Simulation summary

Q: What does r2SCAN give for ScCoC2 in No. 9?
A: The net magnetic moment per f.u. is 0.00 μB.

Q: What does r2SCAN+U give for BiNiUO6 in No. 147?
A: The magnetic moment per formula unit is 0.00 μB.

Q: What does r2SCAN give for CoTi2WN5 in No. 67 (remark: the magnetic order is undecided)?
A: The total spin moment per formula unit is 2.08 μB.

Task: estimate the r2SCAN+rVV10 result for Pd2Br5Cl in No. 38.
Answer: total magnetic moment 2.0 μB per formula unit